Crystal, Space group, System, Method, Result
RhPO5, "C2/c, no. 15", "V_Rh[0], 28-atom cell", BEEF-vdW, density of states within about 0.4 eV of the Fermi energy 0.449 states/eV per atom; spin polarisation near the Fermi level -43.52 %; M_tot per cell 2.962 μ_B; largest on-site spin moment 0.690 μ_B
V2CoNi6, "Fmmm, no. 69", -, r2SCAN + spin-orbit coupling, magnetocrystalline anisotropy energy per unit volume 0.12 MJ/m³; magnetic anisotropy energy (MAE) 0.024 meV per magnetic atom